RhSn (#62) by r²SCAN -> longest Rh–X distance (X = first-shell neighbor) 2.946 angstrom